We ran HSE06 on oxygen-site nitrogen complexed with the oxygen vacancy (N_O–V_O) in rutile tin dioxide in No. 136 (remark: N_O–v_O(+6) may not be converged; the host may rearrange around N_O–v_O(+6); N_O(+5) can rearrange into a lower defect; N_O(+5) may not be converged; the host may rearrange around N_O(+5)) and found that its binding energy of the complex (Fermi level at the valence band maximum, positive means attraction) is -2.26 eV.
When silicon-site phosphorus complexed with silicon-site phosphorus (P_Si–P_Si) in hafnon (hafnium silicate) is calculated with HSE06 (remark: some electrons of P_Si–P_Si(-6) may be the host's own; P_Si–P_Si(-6) may not be converged; the host may rearrange around P_Si–P_Si(-6); some electrons of P_Si(-5) may be the host's own; P_Si(-5) may not be converged), the binding energy of the complex (Fermi level at the conduction band minimum, positive means attraction) is -2.34 eV.
We ran HSE06 on titanium-site magnesium complexed with a hydrogen interstitial (Mg_Ti–H_i) in rutile titanium dioxide in No. 136 (remark: sensitive to the host's soft mode) and found that its binding energy of the complex (Fermi level in the middle of the gap, positive means attraction) is 0.09 eV, its binding energy of the complex (Fermi level at the host's own trapped electron's level, positive means attraction) is -0.03 eV and its binding energy of the complex (neutral defects, positive means attraction) is 2.74 eV.
We ran HSE06 on Si on Ga's site next to a vacancy of Ga in zinc-blende GaP in F-43m (remark: Si_Ga–v_Ga can rearrange into a lower defect; v_Ga can rearrange into a lower defect) and found that its binding energy of the complex (Fermi level at the valence band maximum, positive means attraction) is 0.14 eV, its binding energy of the complex (Fermi level in the middle of the gap, positive means attraction) is 1.09 eV, its binding energy of the complex (Fermi level at the conduction band minimum, positive means attraction) is 1.09 eV and its binding energy of the complex (neutral defects, positive means attraction) is 2.28 eV.
When In on Ga's site next to N on O's site in β-Ga2O3 in C2/m is calculated with HSE06, the binding energy of the complex ((In_Ga-N_O)⁺ from In_Ga⁰ + N_O⁺, positive means attraction) is -0.11 eV, the binding energy of the complex ((In_Ga-N_O)⁰ from In_Ga⁰ + N_O⁰, positive means attraction) is -0.12 eV and the binding energy of the complex ((In_Ga-N_O)⁻ from In_Ga⁰ + N_O⁻, positive means attraction) is -0.04 eV.
When B on Ga's site next to interstitial Ga in wurtzite GaN in P63mc is calculated with HSE06 (remark: the host may rearrange around B_Ga–Ga_i(-1)), the binding energy of the complex (Fermi level at the conduction band minimum, positive means attraction) is 3.71 eV.
When Si on La's site next to Si on La's site in hexagonal La2O3 in P-3m1 is calculated with PBE0 (remark: the host may rearrange around Si_La–Si_La(-2)), the binding energy of the complex ((Si_La-Si_La)²⁻ from Si_La⁻ + Si_La⁻, positive means attraction) is 0.89 eV.
We ran HSE06 on tin-site sodium complexed with the oxygen vacancy (Na_Sn–V_O) in alpha-tin monoxide in No. 129 and found that its binding energy of the complex (Fermi level at the valence band maximum, positive means attraction) is 0.60 eV, its binding energy of the complex (Fermi level in the middle of the gap, positive means attraction) is 0.54 eV, its binding energy of the complex (Fermi level at the conduction band minimum, positive means attraction) is -0.08 eV and its binding energy of the complex (neutral defects, positive means attraction) is 0.54 eV.
When Al on Si's site next to interstitial Li in α-quartz SiO2 in P3221 is calculated with r2SCAN, the binding energy of the complex ((Al_Si-Li_i)⁺ from Al_Si⁰ + Li_i⁺, positive means attraction) is 0.37 eV and the binding energy of the complex ((Al_Si-Li_i)⁰ from Al_Si⁻ + Li_i⁺, positive means attraction) is 1.34 eV.
We ran HSE06 on oxygen-site fluorine complexed with indium-site tungsten (F_O–W_In) in IGZO in No. 10 (ordered alloy) and found that its binding energy of the complex ((F_O-W_In)³⁺ from F_O⁺ + W_In²⁺, positive means attraction) is -0.54 eV and its binding energy of the complex ((F_O-W_In)²⁺ from F_O⁺ + W_In⁺, positive means attraction) is -0.37 eV.
We ran r2SCAN on indium-site tin complexed with a fluorine interstitial (Sn_In–F_i) in bixbyite indium(III) oxide in No. 206 (remark: F_i can rearrange into a lower defect) and found that its binding energy of the complex ((Sn_In-F_i)⁰ from Sn_In⁺ + F_i⁻, positive means attraction) is 0.45 eV.
When an arsenic substitutional complexed with an oxygen interstitial (As_Ge–O_i) in germanium is calculated with HSE06, the binding energy of the complex ((As_Ge-O_i)⁺ from As_Ge⁺ + O_i⁰, positive means attraction) is 0.16 eV.
When a bismuth substitutional complexed with a germanium substitutional (Bi_Si–Ge_Si) in silicon is calculated with HSE06, the binding energy of the complex (Fermi level at the valence band maximum, positive means attraction) is 0.03 eV, the binding energy of the complex (Fermi level in the middle of the gap, positive means attraction) is 0.03 eV, the binding energy of the complex (Fermi level at the conduction band minimum, positive means attraction) is -0.01 eV and the binding energy of the complex (neutral defects, positive means attraction) is -0.01 eV.
When zirconium-site hafnium complexed with oxygen-site nitrogen (Hf_Zr–N_O) in monoclinic zirconium dioxide is calculated with HSE06, the binding energy of the complex (Fermi level in the middle of the gap, positive means attraction) is 0.00 eV, the binding energy of the complex (Fermi level at the conduction band minimum, positive means attraction) is 0.00 eV and the binding energy of the complex (neutral defects, positive means attraction) is 0.02 eV.
We ran HSE06 on silicon-site arsenic complexed with an oxygen interstitial (As_Si–O_i) in 4H-silicon carbide and found that its binding energy of the complex ((As_Si-O_i)⁺ from As_Si⁺ + O_i⁰, positive means attraction) is 0.07 eV and its binding energy of the complex ((As_Si-O_i)⁻ from As_Si⁺ + O_i²⁻, positive means attraction) is 0.72 eV.
We ran HSE06 on germanium-site aluminum complexed with germanium-site aluminum (Al_Ge–Al_Ge) in alpha-quartz germania in No. 152 (remark: the host may rearrange around Al_Ge–Al_Ge(+1); a lower state of Al_Ge–Al_Ge(+1) may be missing) and found that its binding energy of the complex (Fermi level at the host's own trapped hole's level, positive means attraction) is 1.11 eV.
We ran HSE06 on Mg on Cu's site next to Mg on Cu's site in Cu2O in Pn-3m and found that its binding energy of the complex (Fermi level at the valence band maximum, positive means attraction) is 0.14 eV.
We ran PBE0 on hafnium-site titanium complexed with hafnium-site yttrium (Ti_Hf–Y_Hf) in monoclinic hafnia (remark: the host may rearrange around Ti_Hf–Y_Hf(+1)) and found that its binding energy of the complex ((Ti_Hf-Y_Hf)⁺ from Ti_Hf⁺ + Y_Hf⁰, positive means attraction) is 0.33 eV.
When Ge on C's site next to O on C's site in C in Fd-3m is calculated with r2SCAN, the binding energy of the complex ((Ge_C-O_C)²⁺ from Ge_C⁰ + O_C²⁺, positive means attraction) is 1.85 eV, the binding energy of the complex ((Ge_C-O_C)⁺ from Ge_C⁰ + O_C⁺, positive means attraction) is 1.97 eV, the binding energy of the complex ((Ge_C-O_C)⁰ from Ge_C⁰ + O_C⁰, positive means attraction) is 1.81 eV, the binding energy of the complex ((Ge_C-O_C)⁻ from Ge_C⁰ + O_C⁻, positive means attraction) is 2.37 eV and the binding energy of the complex ((Ge_C-O_C)²⁻ from Ge_C⁰ + O_C²⁻, positive means attraction) is 2.99 eV.
We ran HSE06 on scandium-site magnesium complexed with scandium-site silicon (Mg_Sc–Si_Sc) in C-type scandia (remark: the host may rearrange around Mg_Sc(+1)) and found that its binding energy of the complex (Fermi level at the host's own trapped hole's level, positive means attraction) is 0.81 eV.
When Se on As's site next to a vacancy of Ga in zinc-blende GaAs in F-43m is calculated with HSE06 (remark: v_Ga can rearrange into a lower defect), the binding energy of the complex ((Se_As-V_Ga)⁰ from Se_As⁺ + V_Ga⁻, positive means attraction) is 0.96 eV, the binding energy of the complex ((Se_As-V_Ga)⁻ from Se_As⁺ + V_Ga²⁻, positive means attraction) is 1.16 eV and the binding energy of the complex ((Se_As-V_Ga)²⁻ from Se_As⁺ + V_Ga³⁻, positive means attraction) is 1.39 eV.
We ran HSE06 on Ga on Al's site next to Zn on Al's site in wurtzite AlN in P63mc and found that its binding energy of the complex ((Ga_Al-Zn_Al)⁺ from Ga_Al⁰ + Zn_Al⁺, positive means attraction) is 0.02 eV, its binding energy of the complex ((Ga_Al-Zn_Al)⁰ from Ga_Al⁰ + Zn_Al⁰, positive means attraction) is 0.00 eV and its binding energy of the complex ((Ga_Al-Zn_Al)⁻ from Ga_Al⁰ + Zn_Al⁻, positive means attraction) is -0.02 eV.
When zinc-site gallium complexed with zinc-site lithium (Ga_Zn–Li_Zn) in zinc oxide is calculated with HSE06 (remark: Li_Zn probably holds its hole too weakly here), the binding energy of the complex ((Ga_Zn-Li_Zn)⁰ from Ga_Zn⁺ + Li_Zn⁻, positive means attraction) is 0.54 eV.
When aluminum-site carbon complexed with an oxygen interstitial (C_Al–O_i) in α-aluminum oxide is calculated with HSE06, the binding energy of the complex (Fermi level in the middle of the gap, positive means attraction) is 3.19 eV and the binding energy of the complex (neutral defects, positive means attraction) is 2.76 eV.